DFT results

At the a learned potential, quasi-harmonic to first order, on a structure that the potential relaxed and DFT didn't level, trigonal Zn$_8$MoMg in P$\bar{3}$m1, trigonal shows a mean linear thermal expansion at 300 K by a learned potential of 18.4 10⁻⁶/K, a mean Grüneisen parameter at 300 K by a learned potential of 1.93, a thermal pressure coefficient at 300 K by a learned potential of 5.10 MPa/K, a thermal expansion along a at 300 K by a learned potential of 17.3 10⁻⁶/K, a thermal expansion along b at 300 K by a learned potential of 17.3 10⁻⁶/K and a thermal expansion along c at 300 K by a learned potential of 20.5 10⁻⁶/K.